crystal; symmetry; method; CBM effective mass [m₀]
ZnLiRbPo2; I-4m2; r2SCAN+rVV10; 0.12
Cr3Fe2O12; P-1; r2SCAN+U; 18.00